First-principles data

According to r²SCAN+U, Ni(HCO3)2 [P21/c, monoclinic] has a compression modulus of 41 GPa.
At the r²SCAN+rVV10 level, Y2SbP [R-3m] shows a ΔH_f of -1.61 eV atom⁻¹.
At the r²SCAN+rVV10 level, Fr5AuO2Te [P4/mmm, tetragonal] shows a m_h (∥ ab) of 1.4 m_e and a m_h* along c of 24 m_e.
According to r²SCAN, EuMg2OsH8 [P-3m1, trigonal] has a net spin moment of 0.58 Bohr magnetons per atom.